Within SG4, Si$_{\mathrm{Nb}}$ in NbB$_{2}$ (space group #164) (1 of 18 replaced) is found to have a DOS near E$_{F}$ (about ±0.4 eV) of 0.335 states/eV per atom. SnSi$_{6}$C$_{3}$Ge$_{4}$ (space group #8) (-1.5% axial strain in the [100] direction) was studied in PBEsol, where its DOS near E$_{F}$ (about ±0.4 eV) equals 0.181 states/eV per atom. Within PBEsol, YNi4Ge (space group Cmmm) is found to have a DOS near E$_{F}$ (about ±0.4 eV) of 0.673 states/eV per atom and a highest Γ-point phonon frequency of the simulation cell of 321.2 1/cm. Within HSE06, As$_{\mathrm{Ge}}$ in Hf$_{3}$Ru$_{4}$Ge (space group #47) (1 of 4 replaced) is found to have a DOS near E$_{F}$ (about ±0.4 eV) of 0.185 states/eV per atom. Within r2SCAN, Mg substituting for Na in Na2LiAu3 (space group P63/mmc) (1 in 12) is found to have a DOS near E$_{F}$ (about ±0.4 eV) of 0.255 states/eV per atom. Within optB88-vdW, AgSn$_{2}$Sb$_{3}$ (space group #9) is found to have a DOS near E$_{F}$ (about ±0.4 eV) of 0.173 states/eV per atom. Mg$_{2}$Cu$_{3}$Ge (space group #194) was studied in PBEsol, where its DOS near E$_{F}$ (about ±0.4 eV) equals 0.214 states/eV per atom. Within r2SCAN, BaPdCuGa2 (space group Cmme) is found to have a DOS near E$_{F}$ (about ±0.4 eV) of 0.491 states/eV per atom. Ge$_{\mathrm{Al}}$ (site 2 of 2) in Ti$_{12}$NiAl$_{3}$ (space group #123) (1 of 6 replaced) was studied in PBEsol, where its DOS near E$_{F}$ (about ±0.4 eV) equals 1.221 states/eV per atom. Within TM, Al$_{\mathrm{Si}}$ (site 10 of 10) in Sn$_{2}$Si$_{5}$ (space group #1) (1 of 20 replaced) is found to have a DOS near E$_{F}$ (about ±0.4 eV) of 0.127 states/eV per atom. Ag$_{\mathrm{Al}}^{0}$ (site 1 of 2) in Ag$_{2}$Al (space group #189) (calculated in a cell of 27 atoms) was studied in r2SCAN (remark: doubtful), where its DOS near E$_{F}$ (about ±0.4 eV) equals 0.194 states/eV per atom. Within HISS, Ta$_{\mathrm{Y}}$ (13-fold site) in Y$_{4}$Ir$_{3}$Au (space group #123) (dopant: Ta, 25%) is found to have a DOS near E$_{F}$ (about ±0.4 eV) of 0.411 states/eV per atom. ordered Ba$_{0.5}$Sr$_{0.5}$Cr$_{2}$O$_{4}$ (space group #162) was studied in PBEsol, where its DOS near E$_{F}$ (about ±0.4 eV) equals 0.473 states/eV per atom, its electron spin polarization in an energy window around E$_{F}$ equals 75.80 % and its highest spin moment of any atom equals 2.691 μ_B. Si$_{\mathrm{Al}}$ (14-fold site) in NpFe$_{4}$Al$_{8}$ (space group #139) (dopant: Si, 6.25%) was studied in HISS, where its DOS near E$_{F}$ (about ±0.4 eV) equals 0.246 states/eV per atom, its electron spin polarization in an energy window around E$_{F}$ equals -9.65 %, its total spin magnetic moment of the cell equals 27.4 μ_B and its highest spin moment of any atom equals 3.626 μ_B. Within PBEsol, Ge$_{\mathrm{Al}}$ (site 2 of 6) in Re$_{4}$Al$_{11}$ (space group #2) (dopant: Ge, 4.55%) is found to have a DOS near E$_{F}$ (about ±0.4 eV) of 0.200 states/eV per atom. MgPt$_{2}$Si$_{2}$ (space group #63) was studied in PBEsol, where its DOS near E$_{F}$ (about ±0.4 eV) equals 0.261 states/eV per atom. Within SG4, Ag$_{2}$GaGeTe$_{4}$ (space group #82) is found to have a DOS near E$_{F}$ (about ±0.4 eV) of 0.316 states/eV per atom. Cr$_{\mathrm{Al}}$ in AlB$_{2}$ (space group #191) (dopant: Cr, 6.25%) was studied in r2SCAN, where its DOS near E$_{F}$ (about ±0.4 eV) equals 0.123 states/eV per atom. Within LDA, S$_{\mathrm{Se}}$ (site 2 of 3) in NiV$_{2}$Se$_{6}$ (space group #12) (1 of 18 replaced) is found to have a DOS near E$_{F}$ (about ±0.4 eV) of 0.361 states/eV per atom. A neutral S vacancy (site 2 of 5) in TaW3S5Se3 (space group P1) (24-atom cell) was studied in HISS (remark: doubtful: the average over energy may be far from the value at the Fermi level itself, and can even change the other way), where its DOS near E$_{F}$ (about ±0.4 eV) equals 0.067 states/eV per atom. Within r2SCAN, Li$_{\mathrm{Ge}}$ in WGe$_{2}$ (space group #139) (1 of 18 replaced) is found to have a DOS near E$_{F}$ (about ±0.4 eV) of 0.300 states/eV per atom. Within vdW-DF-cx, B$_{\mathrm{i}}^{0}$ in CaLaAuGe (space group #216) (calculated in a cell of 32 atoms) is found to have a DOS near E$_{F}$ (about ±0.4 eV) of 0.411 states/eV per atom. La2NiSn (space group Pnma) was studied in HSE12s, where its DOS near E$_{F}$ (about ±0.4 eV) equals 0.568 states/eV per atom. Within PBEsol, Ca$_{\mathrm{Na}}$ in elpasolite Cs$_{2}$NaYbCl$_{6}$ (1 of 4 replaced) (remark: doubtful) is found to have a DOS near E$_{F}$ (about ±0.4 eV) of 1.868 states/eV per atom.